Simulation summary

At the DFT-r2SCAN level, Ca4ZnCu5In2 (Amm2) shows a cell volume of 468.1 Å³ and a number of atoms in the cell of 24.
According to PBE+D3(BJ), Zn₄SSe₂Te (P3m1) has a cell volume of 185.4 Å³ and a number of formula units Z of 1.